Ho5In3 (space group P63/mcm) by r2SCAN -> unit-cell volume (Z = 2) 455.7 Å³, volume per atom 28.48 Å³
RbCuVN$_{2}$ (space group P$\bar{4}$m2) by PBEsol -> unit cell volume 78.82 Å³, number of atoms in the cell 5
La$_{2}$RhGa$_{4}$Ge$_{2}$ (space group I4/mmm) by r2SCAN -> cell volume V 381.6 Å³, number of atoms in the cell 18, volume per atom 21.20 Å³
3R-MoSe2 (space group R3m) by CHGNet 0.3.0+D3(BJ) (machine-learned potential) -> unit cell volume (hexagonal axes) 178.3 Å³, number of atoms in the cell 9
Mg$_{2}$Y$_{3}$ (space group P4/mmm) by r2SCAN -> unit cell volume (10 atoms) 289.9 Å³
Ga3AlNAs3 (space group Pmm2) by HSE06 -> unit cell volume (8 atoms) 153.4 Å³
FePt$_{4}$Pd$_{4}$ (space group I4/mmm) by PBEsol -> unit cell volume 260.3 Å³, number of formula units Z 2
BaRhGe$_{3}$ (space group Fmm2) by BEEF-vdW -> cell volume V (Z = 4) 440.8 Å³
LiNiN (space group Pmc21) by r2SCAN -> unit cell volume (6 atoms) 76.44 Å³
LiNbO3 (space group P21/c) by PBEsol -> unit cell volume 478.1 Å³, number of formula units Z 8, volume per atom 11.95 Å³
Ta2CN (space group I41/amd) by r2SCAN -> unit cell volume (16 atoms) 174.6 Å³, volume per atom 10.91 Å³
Ga$_{7}$N$_{6}$Sb (space group R3m) by r2SCAN -> cell volume V (hexagonal axes) 573.9 Å³, number of formula units Z 3
MgY2HfO6 (space group R-3) by PBEsol -> cell volume V (hexagonal axes) 372.0 Å³, number of atoms in the cell 30, volume per atom 12.40 Å³
KScSe$_{2}$ (space group P$\bar{3}$m1) by PET-OMat-S (machine-learned potential) -> unit cell volume 107.6 Å³, number of formula units Z 1
ZrSiO4 (space group I41/amd) by r2SCAN -> unit cell volume 262.8 Å³, number of formula units Z 4
Dy$_{10}$Se$_{11}$S$_{3}$ (space group P2/m) by r2SCAN+rVV10 -> unit cell volume 595.0 Å³, number of formula units Z 1
Mg$_{2}$SnSiP$_{4}$ (space group I$\bar{4}$) by SCAN0 -> unit cell volume 359.1 Å³, number of atoms in the cell 16, volume per atom 22.44 Å³
Y$_{3}$IrC (space group Cmcm) by r2SCAN -> volume of the conventional unit cell (20 atoms) 424.2 Å³, volume per atom 21.21 Å³
Zr$_{6}$CuO (space group P$\bar{1}$) by r2SCAN+rVV10 -> cell volume V 152.3 Å³, number of formula units Z 1, volume per atom 19.04 Å³
Nb$_{2}$Co$_{3}$Al$_{3}$ (space group P4mm) by MACE-MPA-0 (machine-learned potential) -> volume of the conventional unit cell 110.9 Å³, number of formula units Z 1
Co$_{2}$Sn$_{13}$ (space group P$\bar{1}$) by r2SCAN -> cell volume V 388.1 Å³, number of atoms in the cell 15
Cr$_{3}$FeCo$_{4}$ (space group P2$_{1}$/m) by r2SCAN -> conventional cell volume 165.2 Å³, number of formula units Z 2
MoFe3Al8 (space group P4/mmm) by r2SCAN -> conventional cell volume 160.4 Å³, number of atoms in the cell 12
perovskite Mn$_{2}$FeSbO$_{6}$ by r2SCAN+U -> unit-cell volume (20 atoms) 216.6 Å³
Be$_{2}$CdZnSe$_{4}$ (space group P3m1) by r2SCAN+D3(BJ)-ATM -> cell volume (8 atoms) 168.1 Å³
Ba$_{4}$CuNiF$_{12}$ (space group C2/m) by PBEsol (remark: doubtful) -> cell volume 529.8 Å³, number of atoms in the cell 36
Au$_{6}$AgIn$_{2}$ (space group P4$_{2}$/mnm) by r2SCAN -> volume of the unit cell 328.1 Å³, number of formula units Z 2, volume per atom 18.23 Å³
rock-salt TaC (space group Fm-3m) by r2SCAN+rVV10 -> unit-cell volume (8 atoms) 88.85 Å³
In$_{3}$Ga$_{2}$AsSb$_{4}$ (space group Cm) by PBEsol -> unit cell volume 615.1 Å³, number of formula units Z 2
ulexite (NaCaB$_{5}$O$_{6}$(OH)$_{6}$·5H$_{2}$O) by rVV10 -> cell volume V 674.4 Å³, number of atoms in the cell 80, volume per atom 8.430 Å³
Rh$_{3}$CuAl$_{4}$ (space group P4/mmm) by r2SCAN -> unit cell volume (8 atoms) 105.1 Å³
NiInSb (space group F$\bar{4}$3m) by LDA -> unit cell volume (Z = 4) 229.8 Å³, volume per atom 19.15 Å³